Computed values

## Li2TiO3 (Cmc21)
r²SCAN+U, harmonic, at constant volume results
harmonic lattice specific heat at T = 298 K at the r²SCAN+U level: 107.4 J/(mol K)
experimental value: Li2TiO3 (C2/c): heat capacity = 26.54 cal/(mol K) (298 K)

## Ni6GeSi (P4/mmm)
DFT (r2SCAN) results
energy above the ground-state hull: 45 meV per atom
atomisation energy per atom: 4.85 eV/atom
DOS at E$_F$: 0.53 per eV per atom
unrenormalised electronic heat capacity coefficient: 10.00 mJ/(mol K²)
mass density: 8.75 g cm⁻³